{"compound": "MgPt6Sb", "space_group": "P4/mmm", "method": "r2SCAN", "Pt 5d orbital occupancy per atom": 9.1, "occupied Pt 5d band center relative to the Fermi level [eV]": -3.40, "Sb 5s orbital occupancy per atom": 1.7, "occupied Sb 5s band center relative to the Fermi level [eV]": -10.19, "Sb 5p orbital occupancy per atom": 3.0, "occupied Sb 5p band center relative to the Fermi level [eV]": -5.92}